{"compound": "α-aluminum(III) oxide", "method": "MPB, on r²SCAN with the gap of HSE06", "shortest anomalous-dispersion wavelength λ_min of a waveguide [nm]": 486}
{"compound": "In3TaO7", "space_group": "#2", "method": "MPB, on r²SCAN with the gap of HSE06", "shortest anomalous-dispersion wavelength λ_min of a waveguide [nm]": 670}